Simulation summary

Ba₂BiAt [R-3m, No. 166] | r²SCAN+rVV10 | field gradient Vzz (Ba) 3.71 ×10²¹ V/m² | field gradient's asymmetry (Ba) 0.00 | quadrupole coupling size (Ba) 21.2 MHz | highest NQR line (Ba) 10.6 MHz | field gradient Vzz (Bi) 11.0 ×10²¹ V/m² | field gradient's asymmetry (Bi) 0.00